Calculated properties

formula; space group; theory; result
In2AlN3; No. 164; revPBE+D3(BJ); "cell volume V 66.98 Å³; number of atoms in the cell 6; volume per atom 11.16 Å³"
KLiHgS2; No. 119; HSE06; "cell volume V 236.1 Å³; number of atoms in the cell 10"
Ga3P2As; No. 119; GFN1-xTB (tight binding); "cell volume V 275.5 Å³; number of formula units Z 2"
SnSi4; I-4m2; r²SCAN; "cell volume V 453.9 Å³; number of formula units Z 4; volume per atom 22.70 Å³"
Sr2K2NiO2S2; No. 139; HISS; "cell volume V 356.4 Å³; number of atoms in the cell 18"
In6P2As3Sb; No. 8; PET-OMAD-S (machine-learned potential); "cell volume V 676.7 Å³; number of formula units Z 2; volume per atom 28.20 Å³"
CsCl-type PdLi; -; GGA-PBEsol; cell volume V (Z = 1) 25.39 Å³
1T-HfSe2; -; rVV10; "cell volume V (3 atoms) 77.35 Å³; volume per atom 25.78 Å³"
W2NiAl3; No. 166; r2SCAN+rVV10; "cell volume V (hexagonal axes, Z = 3) 243.4 Å³; volume per atom 13.52 Å³"
rock-salt AgBr; -; GGA-PBE; "cell volume V 199.3 Å³; number of atoms in the cell 8"
ZrGeTe4; No. 36; rVV10; cell volume V (24 atoms) 746.9 Å³
SbAlP2; P-4m2; MS2; "cell volume V 97.88 Å³; number of atoms in the cell 4; volume per atom 24.47 Å³"
ZnAlNSe; No. 160; MACE-MPA-0 (machine-learned potential); "cell volume V (hexagonal axes) 188.5 Å³; number of atoms in the cell 12"
B2 HfRu; No. 221; GGA-PBEsol; "cell volume V 32.97 Å³; number of formula units Z 1"
Fe3NiAs8; No. 10; PET-OMat-S (machine-learned potential); "cell volume V (12 atoms) 186.2 Å³; volume per atom 15.52 Å³"
La3PtBi2Sb; No. 160; r2SCAN+D4; "cell volume V (hexagonal axes) 670.1 Å³; number of atoms in the cell 21"
In4S3; Pnnm; r2SCAN+rVV10; "cell volume V 709.2 Å³; number of formula units Z 4; volume per atom 25.33 Å³"
V2Mo2O11; No. 166; r2SCAN+U; "cell volume V (hexagonal axes) 636.8 Å³; number of atoms in the cell 45; volume per atom 14.15 Å³"
BaLu2Hf4S12; No. 63; r2SCAN+rVV10; cell volume V (76 atoms) 1910 Å³
WZnAl2; I4/mmm; OFR2; cell volume V (Z = 2) 115.7 Å³
In2ZrCl6; No. 162; rev-vdW-DF2; "cell volume V 286.4 Å³; number of atoms in the cell 9"
2H-CrS2; P63/mmc; rVV10; cell volume V (6 atoms) 100.8 Å³
InBi; No. 176; r2SCAN+rVV10; "cell volume V (Z = 6) 377.5 Å³; volume per atom 31.46 Å³"
Nd5Fe2B6; No. 166; r²SCAN; cell volume V (hexagonal axes, Z = 3) 641.9 Å³